First-principles data

Formula	Space group	Method	Result
calcium bromide (CaBr2)	R-3m, rhombohedral	r2SCAN+rVV10	volume of the conventional unit cell (hexagonal axes, 18 atoms) 579.4 Å³
BaGeF6	R-3m, rhombohedral	PBE	volume of the conventional unit cell (hexagonal axes) 663.6 Å³; number of formula units Z 3